First-principles data

Q: What does r2SCAN give for InAlSi2O6 (P-1)?
A: The unit cell volume is 316.6 Å³ and the number of formula units Z is 2.

Q: What does PBEsol give for monoclinic Sc$_6$BiSb$_3$Te$_2$ (C2) (remark: doubtful: it relaxed to a cell whose proportions differ from the given one's by over 8%)?
A: The volume of the unit cell is 593.3 Å³, the number of atoms in the cell is 24 and the volume per atom is 24.72 Å³.

Q: What does PBE+D3(BJ) give for trigonal elemental selenium?
A: The conventional cell volume (3 atoms) is 72.63 Å³.

Task: estimate the PET-OMat-S (machine-learned potential) result for rhombohedral Li$_2$Br$_3$ (R-3c).
Answer: unit cell volume (hexagonal axes) 722.0 Å³ and number of atoms in the cell 30